Computed values

vdW-DF2 run on CuHg(SeO3)2 (P21/c) finished: spin moment of Cu = 0.58 μB